Calculated properties

* La2Co4AlGe3 (space group No. 115): DFT (r2SCAN) magnetic moment per formula unit 0.00 μB